Simulation summary

According to r2SCAN, Cs3K2AgBi2 (space group #12) has a unit-cell volume of 702.2 Å³, a number of atoms in the cell of 16 and a volume per atom of 43.89 Å³.
At the r2SCAN level, Ba2CdC3N6 (space group #12) shows a unit-cell volume (Z = 2) of 419.0 Å³.